DFT results

| Formula | Space group | Case | Functional | Result |
|---|---|---|---|---|
| Sc<sub>2</sub>S | #194 | - | r2SCAN meta-GGA | wavelength at the reflectance minimum 440 nm; reflectivity at the dip 25 % |
| Ca<sub>4</sub>Ru | #72 | - | r²SCAN+rVV10 | width of the energy range where the principal components of Re ε differ in sign 0.00 eV; average interband contribution to Im(ε) in the 800–2500 nm range 21 |
| Be<sub>2</sub>PN<sub>3</sub> | #36 | - | r²SCAN shifted to the HSE06 gap | n<sub>a</sub>(589 nm) 2.08; refractive index at 589 nm for light polarized along b 2.05; n (E ∥ c, λ = 589 nm) 2.09 |
| Ni<sub>3</sub>Cu<sub>13</sub> | #229 | double counting: fixed, bands: pbesol, kelvin: 600 | PBEsol+DMFT at 600 K with a fixed double counting, paramagnetic | paramagnetic DMFT band gap 0.0 eV; DMFT mass enhancement 1.26; γ per formula unit (DMFT) 19.0 mJ/(mol K²); maximum persistent local magnetic moment along one axis in the paramagnetic state (DMFT) 0.13 Bohr magnetons; largest instantaneous local magnetic moment along one axis from DMFT 0.96 Bohr magnetons |
| Ti<sub>6</sub>Nb<sub>5</sub>Au | #71 | - | r2SCAN meta-GGA | plasma frequency 3.73 eV; rms Fermi velocity ⟨v_F²⟩^(1/2) 2.55 ×10⁵ m/s; interconnect figure of merit ρλ 9.75 ×10⁻¹⁶ Ω m²; lowest Drude plasma frequency 2.95 eV; largest principal plasma frequency 4.61 eV; ρ × λ (best axis) 6.69 ×10⁻¹⁶ Ω m² |
| grattarolaite (Fe3O3(PO4)) | R3m | temperature: 300, mass of: O, mass: 4.0 | Boltzmann equation in the hybrid HSE06, with O's mass set to 4 | phonon ⟨Γ/ω⟩ at 300 K (HSE06, BTE, modified mass for one element) 2.52 %; proportion of lattice thermal conductivity due to interband phonon tunnelling at 300 K (Boltzmann transport, HSE06, modified mass for one element) 3.36 %; proportion of heat-carrying phonon scattering due to 4-phonon interactions at 300 K (Peierls-Boltzmann equation, HSE06 hybrid functional, one element assigned a different mass) 15.3 %; phonon mean free path at 50% cumulative lattice thermal conductivity at 300 K (BTE, HSE06, one element's mass changed) 33.8 nm |
| In2GeS4 | Pnma | (100) surface, ending in S over Ge, from the bulk band edges | r2SCAN meta-GGA | surface electron affinity 4.95 eV |
| Gd<sub>5</sub>As<sub>2</sub>O<sub>10</sub>Cl | #12 | - | r2SCAN meta-GGA | m<sub>e</sub>* along b 1.6 mₑ; effective electron mass at 16° to the ab-plane normal 1.9 mₑ; conduction-band effective mass at 16° from the a axis 7.7 mₑ |